According to r2SCAN, F15LaZr3 (R3m) has a mean electron effective mass of 18.00 m_e.
According to r2SCAN+U, InCrTaO6 (P42nm) has a site moments (Cr) of 1.78 μB.
At the r2SCAN level, CFO3Tl3 (P63/m) shows an electrons per atom (filled shells, O 2p) of 4.7, a band centre from the valence band top (filled shells, O 2p) of -2.88 eV, an electrons per atom (filled shells, F 2p) of 5.6 and a band centre from the valence band top (filled shells, F 2p) of -2.88 eV.
According to HSE06 with r2SCAN's spin-orbit shift, phosphorene on ZrNI has a calculated lower sheet's gap of 1.168 eV and a calculated upper sheet's gap of 1.554 eV.
At the r2SCAN+U level, Br4FeLi2 (Cmmm) shows an energy above hull of 2 meV/atom and a density of 3.94 g/cm³.
According to PBEsol with spin–orbit coupling, Hf2Pd (I4/mmm) has a highest phonon energy of 22 meV.
At the HSE12s level, B2S3 (Cmc21) (uniaxial strain ε = -0.5% along [100]) shows a calculated band gap of 3.13 eV. When unstrained B2S3 (phase not stated) is measured, the band gap is 3.7 eV.
At the MACE-MPA-0 (machine-learned potential) level, Ge2HfTa2Zr (I4mm) (uniaxial strain ε = -0.5% along [110]) (remark: without LO-TO splitting) shows a highest zone-center phonon frequency of 227 cm-1.
At the r2SCAN+U level, F3O3V2 (P1) shows an electrons per atom (filled shells, V 3d) of 2.8, a band centre from the valence band top (filled shells, V 3d) of -4.19 eV, an electrons per atom (filled shells, O 2p) of 4.6, a band centre from the valence band top (filled shells, O 2p) of -3.57 eV, an electrons per atom (filled shells, F 2p) of 5.6 and a band centre from the valence band top (filled shells, F 2p) of -4.57 eV.
At the r2SCAN level, MnRhRuV (F-43m) shows a mean Bader charge (V) of 1.20 e, a mean Bader charge (Mn) of 0.71 e, a mean Bader charge (Ru) of -0.89 e and a mean Bader charge (Rh) of -1.03 e.
According to r2SCAN with HSE06 band edges, the Pm_Te defect in GeO6Te2 (P21/c) (remark: further charges may be stable; 4f levels left out) has a transition level above valence band (+2/+1) of 1.29 eV, a transition level below conduction band (+2/+1) of 4.09 eV, a transition level above valence band (+1/-1) of 1.64 eV and a transition level below conduction band (+1/-1) of 3.74 eV.
At the HSE06 level, MgSe2Zn (P3m1) shows a calculated least direct gap of 2.29 eV, a density of 4.53 g/cm³ and an energy above competing phases of 95 meV/atom.
According to HISS, the (100) face of Bi2SeTe2 (P21/m) (12.3 Å slab) has a calculated smallest direct gap of 1.039 eV. Measurements on bulk Bi2SeTe2 (R-3m) find a band gap of 0.3 eV.
According to r2SCAN, Li10O9Zn4 (P42/nmc) has a bulk over shear modulus of 1.70, a longitudinal sound speed of 7.19 km/s, a transverse sound speed of 4.13 km/s, a mean sound speed of 4.58 km/s, a Debye temperature of 647 K and a minimum lattice thermal conductivity of 1.9 W/(m K).
According to LMBJ, MgCdZnSe3 (R3m) has a hole mass (harmonic mean over directions) of 0.559 m_e.
At the r2SCAN+U level, NaO6Sr3U (R-3c) shows a sizes of spin moments (with spin-orbit coupling, U) of 0.84 μB and a net spin moment (with spin-orbit coupling) of 0.95 μB per formula unit.